Computed values

PBE predicts that Br–Si–Si–Cl dimers at +1.5% strain has a strain plus steric repulsion energy of 0.08 eV per dimer and an ionization energy EI of 5.49 eV.

PBE predicts that the Si–NH–Si dimer with HO on the left and OCH3 on the right at −1% applied strain has a strain plus steric repulsion energy of -0.19 eV per dimer and an ionization energy EI of 3.78 eV.

PBE gives the H–Si–Si–OCH3 dimer with S inserted into the dimer bond (+0.5% applied strain) a strain plus steric repulsion energy of 0.14 eV per dimer and an ionization energy EI of 4.36 eV.

PBE gives the Si–NH–Si dimer with H3C on the left and OCH3 on the right at −1% applied strain a strain plus steric repulsion energy of 0.65 eV per dimer and an ionization energy EI of 3.32 eV.

PBE predicts that the O-bridged dimer F–Si(O)(O)–O–Si(NH)–CH3 at an applied strain of +1% has a strain plus steric repulsion energy of 1.17 eV per dimer and an ionization energy EI of 4.56 eV.

PBE gives H2N–Si–Si–NH2 dimers a strain plus steric repulsion energy of 0.12 eV per dimer and an ionization energy EI of 3.57 eV.

PBE gives the NH-bridged dimer H2N–Si(O)–NH–Si–NH2 subjected to −1% strain a strain plus steric repulsion energy of 0.61 eV per dimer and an ionization energy EI of 3.52 eV.